Computed values

At the r2SCAN meta-GGA level, MnMoAs2 (space group Pmn21) (spins up-up-down-down) (remark: doubtful) shows a relative total energy (ferromagnetic start = 0) of 225.6 meV per Mn atom.